Simulation summary

We ran DFT-LDA on Cd2Hg2SSeTe2 (No. 35) and found that its conventional cell volume is 473.4 Å³ and its number of atoms in the cell is 16.
When TaNi3 (No. 59) is calculated with EAM (force field), the volume of the conventional unit cell (Z = 2) is 95.45 Å³ and the volume per atom is 11.93 Å³.
We ran PET-MAD-S 1.6 (machine-learned potential) on Be2SnSiSb3As (No. 1) and found that its unit cell volume is 197.7 Å³ and its number of atoms in the cell is 8.
We ran r2SCAN+rVV10 on thorium monotelluride (ThTe) (No. 225) and found that its cell volume is 249.4 Å³, its number of atoms in the cell is 8 and its volume per atom is 31.17 Å³.
When La3BiSb2 (Immm) is calculated with r2SCAN+rVV10, the conventional cell volume is 424.0 Å³, the number of formula units Z is 2 and the volume per atom is 35.33 Å³.
We ran HSE on Ga2Al2BN5 (No. 160) and found that its unit cell volume (hexagonal axes) is 297.1 Å³, its number of atoms in the cell is 30 and its volume per atom is 9.902 Å³.
When Rb2TiCl4F2 (No. 12) is calculated with r2SCAN+rVV10, the cell volume V (18 atoms) is 440.6 Å³.
When BaPtSn2Si (No. 107) is calculated with r2SCAN+SOC, the cell volume (Z = 2) is 243.8 Å³ and the volume per atom is 24.38 Å³.
When YZnPTe (No. 166) is calculated with r2SCAN+D3(BJ), the cell volume V (hexagonal axes, Z = 6) is 600.2 Å³ and the volume per atom is 25.01 Å³.
When Ag2GaAsSe4 (No. 82) is calculated with HSE, the unit cell volume is 426.1 Å³ and the number of formula units Z is 2.
We ran PET-MAD-S 1.6+D3(BJ) (machine-learned potential) on In5As4Sb (I-4m2) and found that its volume of the conventional unit cell is 583.7 Å³ and its number of formula units Z is 2.
When Fe5Sb2As2 (Imm2) is calculated with PET-OMat-S (machine-learned potential), the unit-cell volume is 278.4 Å³ and the number of formula units Z is 2.
When Ti5WGe2Si2 (No. 65) is calculated with r²SCAN, the volume of the conventional unit cell (Z = 2) is 305.7 Å³ and the volume per atom is 15.28 Å³.
We ran GGA-PBEsol on orthorhombic perovskite iron(II) titanate (remark: not the ground state) and found that its unit cell volume is 196.2 Å³ and its number of atoms in the cell is 20.
We ran GGA-PBEsol on rhodium (Rh) and found that its cell volume V (4 atoms) is 54.75 Å³.
When TaReS4 (No. 6) is calculated with PBE+D3(BJ), the volume of the conventional unit cell is 105.5 Å³ and the number of atoms in the cell is 6.
When Ge3C (No. 166) is calculated with HISS, the volume of the unit cell (hexagonal axes) is 403.3 Å³, the number of atoms in the cell is 24 and the volume per atom is 16.81 Å³.
When CsVH3 (No. 194) is calculated with r2SCAN+rVV10, the unit cell volume (10 atoms) is 172.4 Å³.
We ran r²SCAN on Pd3In (No. 194) and found that its unit cell volume (Z = 2) is 128.1 Å³.
We ran r²SCAN on K2Pb2O3 (No. 199) and found that its unit cell volume (28 atoms) is 602.8 Å³.
We ran r2SCAN+D3 on Na2WO4 (Fd-3m) and found that its volume of the conventional unit cell is 737.5 Å³, its number of formula units Z is 8 and its volume per atom is 13.17 Å³.
We ran r²SCAN on RbBrF (No. 139) and found that its volume of the unit cell is 320.7 Å³ and its number of atoms in the cell is 12.
When Pr2Tb3Si4 (Pnma) is calculated with r²SCAN, the volume of the conventional unit cell is 887.0 Å³ and the number of atoms in the cell is 36.
We ran HSE on Ag3AsO4 (P-43n) and found that its cell volume (Z = 2) is 237.3 Å³.